First-principles data

Q: What does PBE+D3 give for calcium manganese oxide (CaMn2O4) [Pbcm]?
A: The spin magnetic moment of Mn is 3.01 μB.
In the lab, CaMn2O4 (Pbcm) shows an ordered moment of 3.6 μB (orthorhombic, for Mn, 4.2 K).